{"compound": "PdAu2In", "space_group": "P4/mmm, no. 123", "method": "PBEsol+SOC", "density of states within about 0.2 eV of the Fermi level [states/eV per atom]": 0.457}
{"compound": "TaPd2Ni", "space_group": "P4/mmm, no. 123", "system": "-2.4% biaxial strain in the (001) plane", "method": "r2SCAN", "density of states within about 0.2 eV of the Fermi level [states/eV per atom]": 1.195, "mean Fermi velocity [10⁵ m/s]": 2.037, "spin polarisation near the Fermi level [%]": 49.52, "largest spin moment on one atom [μB]": 0.310, "energy relative to the unstrained cell [meV/atom]": 18.14, "mean in-plane stress, positive in tension [GPa]": -8.740}
{"compound": "LaNi2Ge2", "space_group": "I4/mmm", "method": "PBEsol", "density of states within about 0.2 eV of the Fermi level [states/eV per atom]": 0.821}
{"compound": "Mg3RuPd2Ge3", "space_group": "P-62m, no. 189", "method": "SCAN", "density of states within about 0.2 eV of the Fermi level [states/eV per atom]": 0.410}
{"compound": "Ti3ReNi2", "space_group": "P4/mmm, no. 123", "system": "+3% uniaxial strain along [100]", "method": "vdW-DF-cx", "density of states within about 0.2 eV of the Fermi level [states/eV per atom]": 1.102, "energy relative to the unstrained cell [meV/atom]": 6.672, "uniaxial stress, positive in tension [GPa]": 5.021}
{"compound": "ordered Sr0.5Ca0.5AgZnSi2", "space_group": "C222, no. 21", "method": "r2SCAN", "density of states within about 0.2 eV of the Fermi level [states/eV per atom]": 0.216}
{"compound": "PdNb2Se6", "space_group": "C2/m", "system": "-0.5% biaxial strain in the (100) plane", "method": "HSE06+D3(BJ)", "density of states within about 0.2 eV of the Fermi level [states/eV per atom]": 0.122}
{"compound": "La2GaAl2Pb", "space_group": "P-6m2, no. 187", "system": "on the lattice of La2GaAl2Ge", "method": "TM", "density of states within about 0.2 eV of the Fermi level [states/eV per atom]": 0.391}
{"compound": "Ge3Si2C", "space_group": "P3m1, no. 156", "system": "+3% shear strain between [11-20] and [0001]", "method": "r2SCAN", "density of states within about 0.2 eV of the Fermi level [states/eV per atom]": 0.092, "energy relative to the unstrained cell [meV/atom]": 3.110, "shear stress [GPa]": 1.848}
{"compound": "VMoN2", "space_group": "P-6m2", "system": "(11-20) surface, 4.2 Å film", "method": "HSE12s", "density of states within about 0.2 eV of the Fermi level [states/eV per atom]": 0.452}
{"compound": "ordered Sn0.4Si0.2Ge0.4", "space_group": "R3m, no. 160", "system": "at 8 GPa", "method": "r2SCAN", "density of states within about 0.2 eV of the Fermi level [states/eV per atom]": 0.103}
{"compound": "(11-20) LaAuAs surface", "space_group": "P6_3/mmc, no. 194", "system": "8.8 Å film", "method": "PBEsol", "density of states within about 0.2 eV of the Fermi level [states/eV per atom]": 0.555}
{"compound": "Co2Ag2Cu3", "space_group": "R3m", "system": "at 9 GPa", "method": "LDA", "density of states within about 0.2 eV of the Fermi level [states/eV per atom]": 0.803, "spin polarisation near the Fermi level [%]": -59.63, "largest spin moment on one atom [μB]": 1.479}
{"compound": "VS2", "space_group": "R-3m, no. 166", "system": "+1.6% biaxial strain in the (0001) plane, other dimensions held", "method": "TM", "density of states within about 0.2 eV of the Fermi level [states/eV per atom]": 0.429, "mean Fermi velocity [10⁵ m/s]": 3.356, "spin polarisation near the Fermi level [%]": 0.51, "largest spin moment on one atom [μB]": 0.711}
{"compound": "TiNbN2", "space_group": "Pmm2", "method": "TM", "density of states within about 0.2 eV of the Fermi level [states/eV per atom]": 0.625, "mean Fermi velocity [10⁵ m/s]": 2.785}
{"compound": "(101) BaIr2B2 surface", "space_group": "I4/mmm, no. 139", "system": "11.1 Å film", "method": "r2SCAN", "density of states within about 0.2 eV of the Fermi level [states/eV per atom]": 0.420}
{"compound": "Rh3Sn", "space_group": "I4/mmm", "method": "WC", "density of states within about 0.2 eV of the Fermi level [states/eV per atom]": 1.315, "mean Fermi velocity [10⁵ m/s]": 2.051, "energy relative to the P63/mmc structure [meV/atom]": 0.89}
{"compound": "(001) MnAu8Cu2 surface", "space_group": "C2/m, no. 12", "system": "12.1 Å film", "method": "PBEsol", "density of states within about 0.2 eV of the Fermi level [states/eV per atom]": 0.346, "spin polarisation near the Fermi level [%]": -7.19}
{"compound": "Co4NiCu3", "space_group": "R-3m, no. 166", "system": "at 7.5 GPa", "method": "r2SCAN", "density of states within about 0.2 eV of the Fermi level [states/eV per atom]": 0.781, "spin polarisation near the Fermi level [%]": -64.00, "largest spin moment on one atom [μB]": 1.844}
{"compound": "ordered Sn0.2Ge0.4Si0.4", "space_group": "Imm2, no. 44", "system": "+3% uniaxial strain along [100]", "method": "r2SCAN", "density of states within about 0.2 eV of the Fermi level [states/eV per atom]": 0.022, "energy relative to the unstrained cell [meV/atom]": 8.051, "uniaxial stress, positive in tension [GPa]": 3.541}
{"compound": "orthorhombic NiGe", "space_group": "Pnma, no. 62", "system": "-2% biaxial strain in the (001) plane", "method": "LAK", "density of states within about 0.2 eV of the Fermi level [states/eV per atom]": 0.321}
{"compound": "AgMnSe2", "space_group": "R3m", "method": "BLYP", "density of states within about 0.2 eV of the Fermi level [states/eV per atom]": 0.497, "mean Fermi velocity [10⁵ m/s]": 3.129, "spin polarisation near the Fermi level [%]": 40.10, "largest spin moment on one atom [μB]": 3.805}
{"compound": "ZrTiTe4", "space_group": "P2/m", "system": "+1% uniaxial strain along [001]", "method": "rev-vdW-DF2", "density of states within about 0.2 eV of the Fermi level [states/eV per atom]": 0.369, "energy relative to the unstrained cell [meV/atom]": 0.600, "uniaxial stress, positive in tension [GPa]": 0.721}
{"compound": "Be", "space_group": "P6_3/mmc, no. 194", "method": "MN12-SX", "density of states within about 0.2 eV of the Fermi level [states/eV per atom]": 0.053}